DFT results

[DFT-r2SCAN] Cr2SbTe (P-6m2): volume of the conventional unit cell (4 atoms) = 89.30 Å³